Simulation summary

1. Pt₂InGe₂ in C2/m: r²SCAN Ge 4s electron count per atom (filled states) 1.4, normalized first moment of the occupied Ge 4s projected density of states about EF -9.28 eV, Ge 4p electron count per atom (filled states) 2.7, normalized first moment of the occupied Ge 4p projected density of states about EF -4.60 eV